## Ba1 Mo2 O12 P2 in P21/c, no. 14, conduction-band electrons
r²SCAN with spin–orbit coupling results
remark: The electrons are so heavy that they may hop rather than move in bands, which the calculation assumes
thermopower at 600 K for a doping level of 1e+18 cm⁻³: -819 μV/K
thermopower at 600 K for a doping level of 1e+19 cm⁻³: -621 μV/K
thermopower at 600 K for a doping level of 1e+20 cm⁻³: -422 μV/K
thermopower at 600 K for a doping level of 1e+21 cm⁻³: -225 μV/K

## rhodium silicide (RhSi) in P21/c, no. 14, conduction-band electrons
r²SCAN with spin–orbit coupling results
remark: The undoped crystal's own electrons and holes change the coefficient by 10 μV/K or more up to 10²¹ per cm³ at 300 K, up to 10²¹ at 600 K and up to 10²¹ at 900 K, and the second set's often at heavier doping and lower temperature too. Those values hang on the overlap, and on giving electrons and holes the same relaxation time. HSE06 gives these bands no gap
thermopower at 600 K for a doping level of 1e+18 cm⁻³: -14 μV/K
thermopower at 600 K for a doping level of 1e+19 cm⁻³: -15 μV/K
thermopower at 600 K for a doping level of 1e+20 cm⁻³: -20 μV/K
thermopower at 600 K for a doping level of 1e+21 cm⁻³: -53 μV/K

## Ca5ZnO6 in C2/m, holes
r²SCAN with spin–orbit coupling results
thermopower at 600 K for a doping level of 1e+18 cm⁻³: 876 μV/K
thermopower at 600 K for a doping level of 1e+19 cm⁻³: 678 μV/K
thermopower at 600 K for a doping level of 1e+20 cm⁻³: 480 μV/K
thermopower at 600 K for a doping level of 1e+21 cm⁻³: 282 μV/K

## As1 Bi2 Mg6 N1 in Fm-3m, no. 225, conduction-band electrons
HSE06 with spin–orbit coupling results
thermopower at 600 K for a doping level of 1e+18 cm⁻³: -231 μV/K
thermopower at 600 K for a doping level of 1e+19 cm⁻³: -159 μV/K
thermopower at 600 K for a doping level of 1e+20 cm⁻³: -141 μV/K

## In1 Sb1 Te2 in R3m, no. 160, holes in the valence band
r²SCAN with spin–orbit coupling results
remark: The undoped crystal's own electrons and holes change the coefficient by 10 μV/K or more up to 10²⁰ per cm³ at 300 K, up to 10²⁰ at 600 K and up to 10²⁰ at 900 K, and the second set's often at heavier doping and lower temperature too. Those values hang on the overlap, and on giving electrons and holes the same relaxation time. r2SCAN can close a real gap. HSE06 gives these bands no gap
thermopower at 600 K for a doping level of 1e+18 cm⁻³: 14 μV/K
thermopower at 600 K for a doping level of 1e+19 cm⁻³: 20 μV/K
thermopower at 600 K for a doping level of 1e+20 cm⁻³: 69 μV/K
thermopower at 600 K for a doping level of 1e+21 cm⁻³: 56 μV/K

## Ba1 In2 O4 in Pnma, no. 62, conduction-band electrons
HSE06 with spin–orbit coupling results
thermopower at 600 K for a doping level of 1e+18 cm⁻³: -419 μV/K
thermopower at 600 K for a doping level of 1e+19 cm⁻³: -228 μV/K
thermopower at 600 K for a doping level of 1e+20 cm⁻³: -81 μV/K

## Mg2 N2 Zn1 in I4/mmm, no. 139, conduction-band electrons
r²SCAN with spin–orbit coupling results
remark: The undoped crystal's own electrons and holes change the coefficient by 10 μV/K or more up to 10¹⁸ per cm³ at 600 K and up to 10¹⁹ at 900 K, and the second set's often at heavier doping and lower temperature too. Those values hang on the gap, and on giving electrons and holes the same relaxation time. r2SCAN usually makes a gap too narrow. HSE06 gives these bands a gap of 1.33 eV
thermopower at 600 K for a doping level of 1e+18 cm⁻³: -570 μV/K
thermopower at 600 K for a doping level of 1e+19 cm⁻³: -406 μV/K
thermopower at 600 K for a doping level of 1e+20 cm⁻³: -216 μV/K
thermopower at 600 K for a doping level of 1e+21 cm⁻³: -75 μV/K

## ordered Ba0.8Sr0.2Te in R-3m, no. 166, holes in the valence band
r²SCAN with spin–orbit coupling results
thermopower at 600 K for a doping level of 1e+18 cm⁻³: 563 μV/K
thermopower at 600 K for a doping level of 1e+19 cm⁻³: 365 μV/K
thermopower at 600 K for a doping level of 1e+20 cm⁻³: 177 μV/K
thermopower at 600 K for a doping level of 1e+21 cm⁻³: 77 μV/K

## Ba7 Bi4 O1 in C2/m, no. 12, conduction-band electrons
r²SCAN with spin–orbit coupling results
remark: The undoped crystal's own electrons and holes change the coefficient by 10 μV/K or more up to 10¹⁸ per cm³ at 900 K, and the second set's often at heavier doping and lower temperature too. Those values hang on the gap, and on giving electrons and holes the same relaxation time. r2SCAN usually makes a gap too narrow. HSE06 gives these bands a gap of 1.09 eV
thermopower at 600 K for a doping level of 1e+18 cm⁻³: -671 μV/K
thermopower at 600 K for a doping level of 1e+19 cm⁻³: -474 μV/K
thermopower at 600 K for a doping level of 1e+20 cm⁻³: -278 μV/K
thermopower at 600 K for a doping level of 1e+21 cm⁻³: -89 μV/K

## Ruddlesden–Popper Sr3Ti2O7 in I4/mmm, no. 139, conduction-band electrons
r²SCAN with spin–orbit coupling results
thermopower at 600 K for a doping level of 1e+18 cm⁻³: -607 μV/K
thermopower at 600 K for a doping level of 1e+19 cm⁻³: -410 μV/K
thermopower at 600 K for a doping level of 1e+20 cm⁻³: -216 μV/K
thermopower at 600 K for a doping level of 1e+21 cm⁻³: -54 μV/K

## Ce1 Li2 P2 in P-3m1, no. 164, holes in the valence band
r²SCAN with spin–orbit coupling results
remark: The undoped crystal's own electrons and holes change the coefficient by 10 μV/K or more up to 10¹⁸ per cm³ at 600 K and up to 10¹⁹ at 900 K, and the second set's often at heavier doping and lower temperature too. Those values hang on the gap, and on giving electrons and holes the same relaxation time. r2SCAN usually makes a gap too narrow. HSE06 gives these bands a gap of 1.36 eV
thermopower at 600 K for a doping level of 1e+18 cm⁻³: 775 μV/K
thermopower at 600 K for a doping level of 1e+19 cm⁻³: 628 μV/K
thermopower at 600 K for a doping level of 1e+20 cm⁻³: 431 μV/K
thermopower at 600 K for a doping level of 1e+21 cm⁻³: 238 μV/K

## As2 Dy2 Ni1 in P63/mmc, no. 194, holes in the valence band
HSE06 results
thermopower at 600 K for a doping level of 1e+18 cm⁻³: -20 μV/K
thermopower at 600 K for a doping level of 1e+19 cm⁻³: -20 μV/K
thermopower at 600 K for a doping level of 1e+20 cm⁻³: -18 μV/K
thermopower at 600 K for a doping level of 1e+21 cm⁻³: 2 μV/K

## ordered AgGa0.5Al0.5S2 in I-4, no. 82, holes in the valence band
HSE06 with spin–orbit coupling results
thermopower at 600 K for a doping level of 1e+18 cm⁻³: 770 μV/K
thermopower at 600 K for a doping level of 1e+19 cm⁻³: 572 μV/K
thermopower at 600 K for a doping level of 1e+20 cm⁻³: 375 μV/K
thermopower at 600 K for a doping level of 1e+21 cm⁻³: 185 μV/K

## BiInO3 in Pcca, electrons
HSE06 with spin–orbit coupling results
thermopower at 600 K for a doping level of 1e+18 cm⁻³: -449 μV/K
thermopower at 600 K for a doping level of 1e+19 cm⁻³: -256 μV/K
thermopower at 600 K for a doping level of 1e+20 cm⁻³: -95 μV/K

## Bi2 O6 S1 in C2/c, no. 15, conduction-band electrons
HSE06 with spin–orbit coupling results
thermopower at 600 K for a doping level of 1e+18 cm⁻³: -649 μV/K
thermopower at 600 K for a doping level of 1e+19 cm⁻³: -451 μV/K
thermopower at 600 K for a doping level of 1e+20 cm⁻³: -261 μV/K
thermopower at 600 K for a doping level of 1e+21 cm⁻³: -117 μV/K

## Rb2 Te5 in C2/m, no. 12, holes in the valence band
HSE06 with spin–orbit coupling results
thermopower at 600 K for a doping level of 1e+18 cm⁻³: 490 μV/K
thermopower at 600 K for a doping level of 1e+19 cm⁻³: 301 μV/K
thermopower at 600 K for a doping level of 1e+20 cm⁻³: 157 μV/K
thermopower at 600 K for a doping level of 1e+21 cm⁻³: 91 μV/K

## Mo2 Ru1 Se4 in P-1, no. 2, conduction-band electrons
HSE06 with spin–orbit coupling results
thermopower at 600 K for a doping level of 1e+18 cm⁻³: -610 μV/K
thermopower at 600 K for a doping level of 1e+19 cm⁻³: -414 μV/K
thermopower at 600 K for a doping level of 1e+20 cm⁻³: -231 μV/K
thermopower at 600 K for a doping level of 1e+21 cm⁻³: -91 μV/K

## Cl2 O5 Sb4 in P21/c, no. 14, conduction-band electrons
r²SCAN with spin–orbit coupling results
thermopower at 600 K for a doping level of 1e+18 cm⁻³: -636 μV/K
thermopower at 600 K for a doping level of 1e+19 cm⁻³: -438 μV/K
thermopower at 600 K for a doping level of 1e+20 cm⁻³: -250 μV/K
thermopower at 600 K for a doping level of 1e+21 cm⁻³: -104 μV/K

## ordered Ga0.75Al0.25N in P-43m, no. 215, conduction-band electrons
r²SCAN with spin–orbit coupling results
thermopower at 600 K for a doping level of 1e+18 cm⁻³: -393 μV/K
thermopower at 600 K for a doping level of 1e+19 cm⁻³: -204 μV/K
thermopower at 600 K for a doping level of 1e+20 cm⁻³: -67 μV/K

## Ba2 O7 Ta2 in C2/m, no. 12, holes in the valence band
r²SCAN with spin–orbit coupling results
thermopower at 600 K for a doping level of 1e+18 cm⁻³: 787 μV/K
thermopower at 600 K for a doping level of 1e+19 cm⁻³: 589 μV/K
thermopower at 600 K for a doping level of 1e+20 cm⁻³: 391 μV/K
thermopower at 600 K for a doping level of 1e+21 cm⁻³: 198 μV/K

## CuBS2 in I-42d, electrons
HSE06 with spin–orbit coupling results
thermopower at 600 K for a doping level of 1e+18 cm⁻³: -480 μV/K
thermopower at 600 K for a doping level of 1e+19 cm⁻³: -286 μV/K
thermopower at 600 K for a doping level of 1e+20 cm⁻³: -130 μV/K
thermopower at 600 K for a doping level of 1e+21 cm⁻³: -71 μV/K

## Ca1 Sb2 Sr1 Zn1 in Cmc21, no. 36, holes in the valence band
HSE06 with spin–orbit coupling results
thermopower at 600 K for a doping level of 1e+18 cm⁻³: 354 μV/K
thermopower at 600 K for a doping level of 1e+19 cm⁻³: 254 μV/K
thermopower at 600 K for a doping level of 1e+20 cm⁻³: 114 μV/K

## Ag1 As1 S3 Zn1 in Cc, no. 9, conduction-band electrons
r²SCAN with spin–orbit coupling results
thermopower at 600 K for a doping level of 1e+18 cm⁻³: -683 μV/K
thermopower at 600 K for a doping level of 1e+19 cm⁻³: -486 μV/K
thermopower at 600 K for a doping level of 1e+20 cm⁻³: -297 μV/K
thermopower at 600 K for a doping level of 1e+21 cm⁻³: -132 μV/K

## O6 Sr1 Te1 Zr1 in P-31c, no. 163, holes in the valence band
r²SCAN with spin–orbit coupling results
thermopower at 600 K for a doping level of 1e+18 cm⁻³: 803 μV/K
thermopower at 600 K for a doping level of 1e+19 cm⁻³: 604 μV/K
thermopower at 600 K for a doping level of 1e+20 cm⁻³: 406 μV/K
thermopower at 600 K for a doping level of 1e+21 cm⁻³: 212 μV/K